Simulation summary

Pm-3m HoRh(110) on Pnma YCuS2(100)
functional: r2SCAN+rVV10
remark: this method failed a lab check: work of separation
W_sep: 1.25 J/m2

orthorhombic La3TaO7(110)/ε-GaSe(0001) interface
functional: r2SCAN+rVV10
W_sep: 0.298 J/m2
shortest nearest-neighbour distance across the interface: 2.94 Å
interface dipole: -0.214 eV

hexagonal CuScO2(11-20)/TiO2(112) (I41/amd) interface
functional: r2SCAN+rVV10
W_sep: 1.16 J/m2
shortest nearest-neighbour distance across the interface: 1.88 Å
interface dipole: -1.65 eV

α-Al(111)/hexagonal perovskite Ba5Ta4O15(0001) interface, fit 2
functional: r2SCAN+rVV10
remark: this method failed a lab check: work of separation
W_sep: 0.536 J/m2

tetragonal MoSi2(101)/cubic GaSb(110) interface
functional: r2SCAN+rVV10
remark: this method failed a lab check: work of separation
W_sep: 1.34 J/m2

hexagonal Hf3Al3C5(0001)/orthorhombic SrZnO2(100) interface, fit 2
functional: r2SCAN+rVV10
remark: this method failed a lab check: work of separation
W_sep: 1.76 J/m2

orthorhombic LaScO3(100)/cubic ZnSe(110) interface
functional: r2SCAN+rVV10
W_sep: 1.16 J/m2
shortest nearest-neighbour distance across the interface: 1.95 Å
interface dipole: -1.32 eV

tetragonal ZnSnAs2(100)/rock-salt MgO(100) interface
functional: r2SCAN+rVV10
W_sep: 0.60 J/m2
shortest nearest-neighbour distance across the interface: 2.14 Å
interface dipole: 1.12 eV

hexagonal Hf5Ge3(10-10)/L21 Co2FeSi(110) interface
functional: r2SCAN+rVV10
W_sep: 4.01 J/m2
shortest nearest-neighbour distance across the interface: 2.52 Å
contact potential difference Φ(Hf5Ge3) − Φ(Co2FeSi): -1.23 eV

orthorhombic BaGeO3(001)/monoclinic SrBi2O4(100) interface
functional: r2SCAN+rVV10
W_sep: 0.395 J/m2
shortest nearest-neighbour distance across the interface: 2.75 Å
interface dipole: 0.00370 eV

cubic TaN(100)/orthorhombic Ca2Si(100) interface
functional: r2SCAN+rVV10
remark: this method failed a lab check: work of separation
W_sep: 1.03 J/m2

tetragonal MnGa(001)/cubic TaC(100) interface
functional: r2SCAN+rVV10
W_sep: 2.70 J/m2
shortest nearest-neighbour distance across the interface: 2.04 Å

Fm-3m NaF(100) on Fm-3m CaTe(100), fit 2
functional: r2SCAN+rVV10
W_sep: 0.336 J/m2
shortest nearest-neighbour distance across the interface: 2.43 Å
interface dipole: -1.99 eV

rhombohedral PdCoO2(0001)/orthorhombic Al4CO4(110) interface
functional: r2SCAN+rVV10
remark: this method failed a lab check: work of separation
W_sep: 2.45 J/m2

cubic ScAl3(110)/B27-TiB(101) interface
functional: r2SCAN+rVV10
W_sep: 3.50 J/m2
shortest nearest-neighbour distance across the interface: 2.16 Å
contact potential difference Φ(ScAl3) − Φ(TiB): 0.86 eV

P-3m1 MgCl2(0001) on Imma Zn2SnO4(011) [spinel (111)], fit 2
functional: r2SCAN+rVV10
W_sep: 0.247 J/m2
shortest nearest-neighbour distance across the interface: 3.20 Å
interface dipole: -0.209 eV

TiSi2-type RuAl2(101)/tetragonal AgAlS2(110) interface
functional: r2SCAN+rVV10
W_sep: 1.46 J/m2
shortest nearest-neighbour distance across the interface: 2.32 Å
interface dipole: 0.01 eV

Fm-3m K2SnCl6(110) on Pnma Ca2SiO4(100)
functional: r2SCAN+rVV10
W_sep: 0.567 J/m2
shortest nearest-neighbour distance across the interface: 2.79 Å
interface dipole: 1.62 eV

cubic CoSi2(110)/cubic CdTe(110) interface
functional: r2SCAN+rVV10
remark: this method failed a lab check: work of separation
W_sep: 1.13 J/m2

cubic SiC2N4(110)/orthorhombic SrH2(001) interface
functional: r2SCAN+rVV10
W_sep: 0.47 J/m2
shortest nearest-neighbour distance across the interface: 1.49 Å
interface dipole: 1.41 eV

Pnma Ca2GeO4(100) on Pnma Ca2SiO4(100)
functional: r2SCAN+rVV10
W_sep: 2.38 J/m2
shortest nearest-neighbour distance across the interface: 2.39 Å
interface dipole: -0.130 eV

F-43m CuCl(110) on I-42d CuAlS2(101), fit 2
functional: r2SCAN+rVV10
W_sep: 0.978 J/m2
shortest nearest-neighbour distance across the interface: 2.15 Å
interface dipole: -0.324 eV

hexagonal Ta5N6(0001)/fcc Cu(111) interface
functional: r2SCAN+rVV10
W_sep: 2.83 J/m2
shortest nearest-neighbour distance across the interface: 2.70 Å
contact potential difference Φ(Ta5N6) − Φ(Cu): -0.940 eV

Na(110)/Ta-terminated tungsten carbide-type TaN(10−11) stack
functional: r2SCAN+rVV10
W_sep: 1.37 J/m2
effective work of adhesion min(W_sep, 2γ_metal): 0.53 J/m2
wetting angle: 0 degrees
interfacial separation: 2.79 Å

orthorhombic Bi2TeO6(010)/orthorhombic K2Se3(010) interface
functional: r2SCAN+rVV10
W_sep: 0.79 J/m2
shortest nearest-neighbour distance across the interface: 2.58 Å
interface dipole: 1.98 eV

Cmcm HfGe2(010) on P-3m1 HfS2(0001)
functional: r2SCAN+rVV10
remark: this method failed a lab check: work of separation
W_sep: 1.09 J/m2

P6/mmm BaAg5(10-10) on P21/c ZrO2(110)
functional: r2SCAN+rVV10
remark: this method failed a lab check: work of separation
W_sep: 0.98 J/m2

I4/mmm In(001) on P42/mbc PdSe(100)
functional: r2SCAN+rVV10
remark: this method failed a lab check: work of separation
W_sep: 1.54 J/m2

C2/m Ga2O3(100) on P-4m2 InGaAs2(001) [zincblende (100)]
functional: r2SCAN+rVV10
W_sep: 0.575 J/m2
shortest nearest-neighbour distance across the interface: 2.05 Å
interface dipole: -0.252 eV

Im-3m V(110) on P63mc AlN(0001)A, fit 3
functional: r2SCAN+rVV10
remark: this method failed a lab check: work of separation
W_sep: 4.27 J/m2

cubic ZrN(100)/hexagonal Ru(0001) interface
functional: r2SCAN+rVV10
W_sep: 3.09 J/m2
shortest nearest-neighbour distance across the interface: 2.29 Å
contact potential difference Φ(ZrN) − Φ(Ru): -2.96 eV

cubic FeNi3(110)/rhombohedral Bi(01-12) interface
functional: r2SCAN+rVV10
W_sep: 2.37 J/m2
shortest nearest-neighbour distance across the interface: 2.60 Å
contact potential difference Φ(FeNi3) − Φ(Bi): 0.598 eV